Formula & Symmetry & experiment & Method & Remark & Formation energy [eV per atom] \\
\hline
monoclinic BiCa & C2/m, monoclinic & - & r²SCAN+rVV10 & - & -0.88 \\
orthorhombic GeS & Pnma & formation enthalpy = -17 kcal/mol (298 K) & optB88-vdW & - & -0.35 \\
monoclinic GaSrO & P2₁/m, monoclinic & - & r²SCAN & - & -1.93 \\
monoclinic BeAg₄Cl₆ & Cc, monoclinic & - & r²SCAN+rVV10 & - & -0.93 \\
monoclinic Al₆MgO₁₀ & Cm, monoclinic & - & r²SCAN & - & -3.25 \\
monoclinic InLuF₄ & C2/c, monoclinic & - & r²SCAN & - & -3.48 \\
monoclinic MoSnCa₂O₆ & P2₁/c, monoclinic & - & r²SCAN & - & -2.52 \\
orthorhombic TaAlCe₂N₅ & Cmc2₁, orthorhombic & - & r²SCAN & - & -1.54 \\
rhombohedral AlZn₃ & R3̄m, rhombohedral & - & r²SCAN & - & 0.02 \\
cubic Ta₂HfO₇ & Pa3̄, cubic & - & r²SCAN+D3(BJ)-ATM & doubtful: it includes the strain energy of another functional's geometry & -3.16 \\
tetragonal Al₄Ca & I4/mmm, tetragonal & - & PBEsol+D3 & - & -0.20 \\
tetragonal GaFe₂U₂ & P4/mbm, tetragonal & - & PBEsol & - & -0.18 \\
ScTa2O6 & P321 & - & r²SCAN & - & -3.18 \\
FeMo2Se4 & P-1 & - & r²SCAN & - & -0.54 \\
MgPuCl6 & C2/m & - & r²SCAN+rVV10 & - & -2.14 \\
monoclinic Ni₃Co₂Fe & P2₁/m, monoclinic & - & r²SCAN & - & -0.01 \\
tetragonal TlSbO₂ & I4̄, tetragonal & - & r²SCAN & - & -1.18 \\
rhombohedral RuNp₃Li₃S₈ & R3̄m, rhombohedral & - & r²SCAN & - & -1.58 \\
hexagonal Cs₂W₃O₁₂Te & P6₃, hexagonal & - & MS2 & - & -2.05 \\
monoclinic Hg₃KRb₂F₁₂ & C2/m, monoclinic & - & r²SCAN & - & -1.90 \\
tetragonal AgLiBr₂ & P4̄m2, tetragonal & - & r²SCAN+rVV10 & - & -1.04 \\
triclinic TlCsSiS₃ & P1̄, triclinic & - & r²SCAN+rVV10 & - & -1.03 \\
Sr4Ga2Al & R-3m & - & PBEsol & - & -0.21 \\
orthorhombic ZrCu₃NaSe₂S₂ & Cmm2, orthorhombic & - & vdW-DF-cx & - & -0.74 \\
orthorhombic TiZrC & Imma, orthorhombic & - & r²SCAN & - & -0.71 \\
rhombohedral Sc₂GeS & R3̄m, rhombohedral & - & vdW-DF3-opt1 & - & -1.51 \\
monoclinic Cd₂SrK₂Te₄ & C2/m, monoclinic & - & MACE-MPA-0+D3(BJ) (machine-learned potential) & - & -0.94 \\
TiPd2 & I4/mmm & - & LDA & doubtful: it includes the strain energy of another functional's geometry & -0.64 \\
triclinic InKAs₂O₇ & P1̄, triclinic & - & r²SCAN & - & -1.67 \\
monoclinic Nb₂Mg₂CuO₈ & C2/c, monoclinic & - & r²SCAN+U & - & -2.69 \\
hexagonal Ga₃Pr₃Ge₂O₁₀S₃ & P6̄2c, hexagonal & - & PBE0 & - & -2.25 \\
tetragonal In₆AgBa & P4/mmm, tetragonal & - & LDA & - & -0.32 \\